When SnPb₂K₂Rb₂Si (space group Amm2) is calculated with r²SCAN+rVV10, the average DOS within approximately ±0.2 eV of the Fermi level is 0.655 states/eV per atom.

We ran PBEsol on GaAuMgSe₃ (space group Cm) (lattice fixed to that of MgAgGaSe₃) and found that its average DOS within approximately ±0.2 eV of the Fermi level is 0.049 states/eV per atom.

We ran HISS on RhTi₂ (space group I4/mmm) (-2.4% (001) biaxial strain) (remark: doubtful: the average over energy may be far from the value at the Fermi level itself, and can even change the other way) and found that its average DOS within approximately ±0.2 eV of the Fermi level is 0.335 states/eV per atom.

We ran r²SCAN on NiFe₃ (100) (space group Immm) (film 8.6 angstroms in thickness) and found that its average DOS within approximately ±0.2 eV of the Fermi level is 0.821 states/eV per atom, its spin polarization ratio near the Fermi energy is -66.43 % and its maximum site-projected spin moment is 3.115 Bohr magnetons.

We ran LDA on Ti4IrAu (space group P4/mmm) (remark: doubtful: the average over energy may be far from the value at the Fermi level itself, and can even change the other way) and found that its average DOS within approximately ±0.2 eV of the Fermi level is 0.497 states/eV per atom.

When AgAu (space group R3̄m) is calculated with HISS, the average DOS within approximately ±0.2 eV of the Fermi level is 0.225 states/eV per atom and the mean carrier speed at the Fermi energy is 16.29 10⁵ m/s.

When Cu₃Mg₂Ge (space group R3̄m) is calculated with r²SCAN+SOC, the average DOS within approximately ±0.2 eV of the Fermi level is 0.249 states/eV per atom.

We ran WC on AgY₂Si (space group Fm3̄m) (lattice fixed to that of La₂AgSi) and found that its average DOS within approximately ±0.2 eV of the Fermi level is 0.906 states/eV per atom and its mean carrier speed at the Fermi energy is 2.835 10⁵ m/s.

We ran PBEsol on WSeTe (space group P-3m1) and found that its average DOS within approximately ±0.2 eV of the Fermi level is 0.418 states/eV per atom.

When Ni3S (space group C2/m) (+1.8% shear strain between [010] and [100]) is calculated with SCAN+rVV10, the average DOS within approximately ±0.2 eV of the Fermi level is 0.922 states/eV per atom.

When GaTi (001) (space group I4₁/amd) (film 9.6 angstroms in thickness) is calculated with HSE06, the average DOS within approximately ±0.2 eV of the Fermi level is 0.443 states/eV per atom.

When In2S2Te (space group R3m) is calculated with HSE06+D3(BJ), the average DOS within approximately ±0.2 eV of the Fermi level is 0.165 states/eV per atom.

When a (010) surface slab of NiLu (roughly 8 angstroms thick) is calculated with PBEsol+SOC, the average DOS within approximately ±0.2 eV of the Fermi level is 0.720 states/eV per atom.

When CaNiSn (space group P4/nmm) (+2% uniaxial strain along [001], other dimensions held) is calculated with TPSS, the average DOS within approximately ±0.2 eV of the Fermi level is 0.723 states/eV per atom.

When CeMnCuGe2 (space group I-4m2) is calculated with MS-PBEl (remark: doubtful: the average over energy may be far from the value at the Fermi level itself, and can even change the other way), the average DOS within approximately ±0.2 eV of the Fermi level is 1.260 states/eV per atom and the spin polarization ratio near the Fermi energy is 51.56 %.

When AlCu₂Ag (100) (space group Pmmn) (film 6.4 angstroms in thickness) is calculated with HSE06 (remark: doubtful), the average DOS within approximately ±0.2 eV of the Fermi level is 0.347 states/eV per atom.

When CrB3 (space group R-3m) (on the lattice of WB3) is calculated with SCAN (remark: doubtful: the average over energy may be far from the value at the Fermi level itself, and can even change the other way), the average DOS within approximately ±0.2 eV of the Fermi level is 0.397 states/eV per atom.

When CuRu₂Ti₃ (space group P4/mmm) is calculated with vdW-DF, the average DOS within approximately ±0.2 eV of the Fermi level is 0.732 states/eV per atom.

When GaAuCa₂ (space group P4/mmm) is calculated with mBEEF, the average DOS within approximately ±0.2 eV of the Fermi level is 0.531 states/eV per atom.

We ran PBEsol on Ti2Ru2C3 (space group C2/m) and found that its average DOS within approximately ±0.2 eV of the Fermi level is 0.627 states/eV per atom, its modulus of rigidity (Hill average) is 99.77 GPa, its modulus of elasticity (Hill average) is 258.3 GPa, its VRH Poisson's ratio is 0.294, its isotropic aggregate VP is 6.917 km/s and its transverse acoustic velocity vT in polycrystalline form is 3.733 km/s.

When VMoSe₂Te₂ (space group P3m1) is calculated with SCAN+rVV10, the average DOS within approximately ±0.2 eV of the Fermi level is 0.142 states/eV per atom, the spin polarization ratio near the Fermi energy is -15.21 % and the maximum site-projected spin moment is 1.109 Bohr magnetons.

When SnAuCu₂ (space group P4/mmm) is calculated with PBEsol, the average DOS within approximately ±0.2 eV of the Fermi level is 0.300 states/eV per atom.

We ran PBEsol on Sn₂Si₂CGe₃ (space group Amm2) (remark: doubtful: the k-mesh, or the interpolation on it, may be too coarse) and found that its average DOS within approximately ±0.2 eV of the Fermi level is 0.171 states/eV per atom.

We ran r²SCAN on PbIn₂Ni₅ (space group I4/mmm) and found that its average DOS within approximately ±0.2 eV of the Fermi level is 0.603 states/eV per atom.